DFT results

MgSc3N3 (I-43m) | r2SCAN | conventional cell volume (Z = 8) 728.6 Å³ | volume per atom 13.01 Å³
B1 In1 O3 (Pnnm) | r2SCAN | conventional cell volume (20 atoms) 225.4 Å³ | volume per atom 11.27 Å³
Al1 Sr2 Zn7 (P4̄m2) | r2SCAN | conventional cell volume 201.2 Å³ | number of formula units Z 1 | volume per atom 20.12 Å³
C15 CaIr₂ (Fd3̄m) | r2SCAN | conventional cell volume (Z = 8) 429.0 Å³ | volume per atom 17.88 Å³
Al6 As3 P1 Sb2 (P4̄m2) | PET-OMat-S (machine-learned potential) | conventional cell volume (12 atoms) 301.7 Å³
P3 Ru1 (Im3̄) | r2SCAN | conventional cell volume 518.1 Å³ | number of atoms in the cell 32
Bi2 I1 O4 Y1 (P4/mmm) | r2SCAN | conventional cell volume (Z = 1) 148.2 Å³
B1 Rh15 Sc5 (P4/mmm) | r2SCAN | conventional cell volume (Z = 1) 305.8 Å³
Cl3 Cs1 (Pnma) | r²SCAN+rVV10 | conventional cell volume 522.2 Å³ | number of formula units Z 4
La1 Mg1 O4 Y1 (Cmcm) | r2SCAN | conventional cell volume (Z = 4) 360.9 Å³
GaInN2 (R-3m) | PBEsol | conventional cell volume (hexagonal axes) 131.8 Å³ | number of formula units Z 3
Mg2 Te6 Tl3 U1 (C2/m) | r²SCAN+rVV10 | conventional cell volume (Z = 2) 771.6 Å³
SrYIr4 (F-43m) | r2SCAN | conventional cell volume (Z = 4) 441.1 Å³ | volume per atom 18.38 Å³
Cu1 Pt2 (P6₃/mmc) | PET-OMAD-S (machine-learned potential) | conventional cell volume (6 atoms) 83.74 Å³
Si3 Sn1 (P4̄m2) | r²SCAN+rVV10 | conventional cell volume 93.04 Å³ | number of formula units Z 1 | volume per atom 23.26 Å³
Ta4GaAlC2 (Amm2) | PBEsol | conventional cell volume 225.3 Å³ | number of formula units Z 2
F6 K1 Rh1 (R3̄) | r2SCAN | conventional cell volume (hexagonal axes) 344.2 Å³ | number of formula units Z 3
Se2 Sn3 (I4/mmm) | rVV10 | conventional cell volume (10 atoms) 293.5 Å³
Ho1 I6 In2 K1 (R3) | r²SCAN+rVV10 | conventional cell volume (hexagonal axes, 30 atoms) 1323 Å³
Cl3 Na1 Ni1 (R3̄) | PBEsol | conventional cell volume (hexagonal axes, 30 atoms) 615.6 Å³
Ag3 Cd1 (Cmcm) | SOGGA | conventional cell volume 273.3 Å³ | number of formula units Z 4
Cd4 O4 P1 Y1 (P4/mmm) | PBE | conventional cell volume 169.3 Å³ | number of atoms in the cell 10
CaGeO3 (P-1) | r2SCAN | conventional cell volume (Z = 6) 406.2 Å³
Cs1 Pt2 Sn2 (P3̄m1) | r2SCAN | conventional cell volume 150.6 Å³ | number of formula units Z 1